Computed values

Calculations on In₅Bi₂ (No. 12) with r2SCAN+rVV10 yield a volume-specific absorption cross-section σ_abs/V of a small sphere in H₂O (400–700 nm) of 8.1 μm²/μm³ and a volume-specific absorption cross-section σ_abs/V of a small sphere in H₂O (700–1350 nm) of 2.4 μm²/μm³.